Simulation summary

* NiIrPt<sub>4</sub>Al<sub>8</sub> [P2/m, no. 10]: PET-OMat-S (machine-learned potential) volume of the conventional unit cell 213.8 Å³, number of atoms in the cell 14
* RhCu<sub>2</sub> [P-3m1, no. 164]: PBEsol unit cell volume (Z = 1) 36.79 Å³, volume per atom 12.26 Å³
* Ni<sub>3</sub>GeS<sub>5</sub> [P-3m1, no. 164]: r²SCAN+rVV10 cell volume (Z = 8) 1175 Å³, volume per atom 16.32 Å³
* IrPt<sub>2</sub>Al<sub>4</sub> [C2/m, no. 12]: PET-OMat-S (machine-learned potential) cell volume (14 atoms) 216.6 Å³